First-principles data

Q: What does DFT (PBE) give for C3Nb2Ta (No. 71)?
A: The unit cell volume is 134.9 Å³ and the number of atoms in the cell is 12.